Calculated properties

With WC, we obtain for Ge1 Hf1 Ni1 (F-43m) a unit cell volume (Z = 4) of 195.5 Å³ and a volume per atom of 16.29 Å³.
Calculations on Bi1 In2 O6 Y1 (Pmn2_1) with r2SCAN+rVV10 yield a unit cell volume (20 atoms) of 263.6 Å³.
Calculations on HfZr2In (P4/mmm) with r²SCAN yield a unit cell volume (4 atoms) of 88.04 Å³.
Calculations on Hf1 Pt1 Si1 (Pnma) with GGA-PBEsol yield a unit cell volume of 189.0 Å³ and a number of formula units Z of 4.
Calculations on fcc K with GGA-PBEsol (remark: doubtful) yield a unit cell volume (4 atoms) of 283.8 Å³ and a volume per atom of 70.94 Å³.
With r²SCAN, we obtain for Mn1 Pt2 W1 (P4/mmm) a unit cell volume (4 atoms) of 59.92 Å³ and a volume per atom of 14.98 Å³.
Calculations on Ca3 Li1 O6 Sb1 (R-3c) with r²SCAN yield a unit cell volume (hexagonal axes, 66 atoms) of 825.7 Å³.
Calculations on C2 In1 Sn1 Ta4 (P-6m2) with PET-OMAD-S (machine-learned potential) yield a unit cell volume (Z = 1) of 122.7 Å³.
With r²SCAN, we obtain for Cu2 Te1 (P6_3/mmc) a unit cell volume of 105.9 Å³ and a number of formula units Z of 2.
Calculations on Cu2 Ge4 V1 Zr1 (P4mm) with r²SCAN yield a unit cell volume (Z = 1) of 121.7 Å³ and a volume per atom of 15.21 Å³.
With LDA, we obtain for ordered Ge0.25Si0.75O2 (Cmmm) a unit cell volume (24 atoms) of 191.3 Å³.
Calculations on Al2 Mo1 Ni1 (Fm-3m) with MACE-MPA-0 (machine-learned potential) yield a unit cell volume of 211.9 Å³, a number of formula units Z of 4 and a volume per atom of 13.24 Å³.
Calculations on W2Rh2CuAl3 (P4mm) with rMS-RPBEl yield a unit cell volume (Z = 1) of 115.6 Å³.
With Stillinger-Weber (force field), we obtain for Hg7 S2 Se3 Te2 (R3m) a unit cell volume (hexagonal axes, Z = 3) of 1203 Å³.
With r2SCAN+SOC, we obtain for La6In2Al (P-62m) a unit cell volume (9 atoms) of 301.0 Å³.
With GGA-PBEsol, we obtain for Co3 Ni2 (R-3m) a unit cell volume (hexagonal axes) of 155.9 Å³ and a number of atoms in the cell of 15.
Calculations on Mg2Zn2In (Cmmm) with r²SCAN yield a unit cell volume of 190.7 Å³ and a number of formula units Z of 2.
With HSE, we obtain for Ba3 F3 N1 (P2_1/m) a unit cell volume (Z = 2) of 320.9 Å³ and a volume per atom of 22.92 Å³.
With r2SCAN+rVV10, we obtain for As1 Cs1 Cu1 Na1 (P2_1/m) a unit cell volume of 233.4 Å³, a number of formula units Z of 2 and a volume per atom of 29.17 Å³.
Calculations on Cr1 Na1 S4 Ti1 (Cm) with MACE-MPA-0 (machine-learned potential) yield a unit cell volume (14 atoms) of 291.6 Å³.
Calculations on phenakite-type Li2BeF4 with GGA-PBE yield a unit cell volume (hexagonal axes) of 1421 Å³ and a number of formula units Z of 18.
With GGA-PBE, we obtain for Ba1 Ge3 La1 Li2 (Cmcm) a unit cell volume (28 atoms) of 675.9 Å³ and a volume per atom of 24.14 Å³.
Calculations on As4 Cd1 Ga4 Se1 (Cm) with r²SCAN yield a unit cell volume of 476.1 Å³ and a number of atoms in the cell of 20.
Calculations on Cs1 La1 S2 (R-3m) with r2SCAN+rVV10 yield a unit cell volume (hexagonal axes, Z = 3) of 387.5 Å³ and a volume per atom of 32.29 Å³.